tetragonal Mn2CoIr (I-4m2); r²SCAN; mean Bader basin volume (Mn): 10.7 Å³; mean Bader basin volume (Co): 11.6 Å³; mean Bader basin volume (Ir): 19.4 Å³
triclinic C10H10Br4I2N2O2U (P-1); r2SCAN+rVV10; mean Bader basin volume (N): 13.8 Å³; mean Bader basin volume (H): 5.3 Å³; mean Bader basin volume (U): 17.0 Å³; mean Bader basin volume (C): 10.3 Å³; mean Bader basin volume (O): 17.2 Å³; mean Bader basin volume (I): 44.5 Å³
orthorhombic Ti6AlGe3 (Cmcm); r²SCAN; mean Bader basin volume (Ti): 12.7 Å³; mean Bader basin volume (Al): 18.6 Å³; mean Bader basin volume (Ge): 22.5 Å³
tetragonal PrMnSi (P4/nmm); r²SCAN; mean Bader basin volume (Pr): 24.0 Å³; mean Bader basin volume (Mn): 14.2 Å³; mean Bader basin volume (Si): 26.0 Å³
monoclinic Gd4Ni2Zn3 (P2/m); r²SCAN; mean Bader basin volume (Gd): 19.5 Å³; mean Bader basin volume (Ni): 18.5 Å³; mean Bader basin volume (Zn): 24.3 Å³
monoclinic ScMgAu4 (C2/m); r²SCAN; mean Bader basin volume (Sc): 10.2 Å³; mean Bader basin volume (Mg): 5.6 Å³; mean Bader basin volume (Au): 23.1 Å³
AgAuSn2Te4 (P2/m); r2SCAN+rVV10; mean Bader basin volume (Ag): 20.2 Å³; mean Bader basin volume (Au): 23.4 Å³; mean Bader basin volume (Sn): 23.3 Å³; mean Bader basin volume (Te): 31.3 Å³
monoclinic Sr2CuAg2 (C2/m); r²SCAN; mean Bader basin volume (Sr): 21.9 Å³; mean Bader basin volume (Cu): 24.5 Å³; mean Bader basin volume (Ag): 34.2 Å³
monoclinic Ba4Ta2O9 (C2/c); r²SCAN; mean Bader basin volume (Ba): 24.1 Å³; mean Bader basin volume (Ta): 9.3 Å³; mean Bader basin volume (O): 14.9 Å³
orthorhombic HfSi2 (Fddd); r²SCAN; mean Bader basin volume (Hf): 13.5 Å³; mean Bader basin volume (Si): 17.2 Å³
Rb2NbCl6 (I4/mmm); r2SCAN+rVV10; mean Bader basin volume (Rb): 27.1 Å³; mean Bader basin volume (Nb): 11.9 Å³; mean Bader basin volume (Cl): 30.1 Å³
tetragonal Y7Ni2Zn (P4/mbm); r²SCAN; mean Bader basin volume (Y): 22.9 Å³; mean Bader basin volume (Ni): 30.7 Å³; mean Bader basin volume (Zn): 35.0 Å³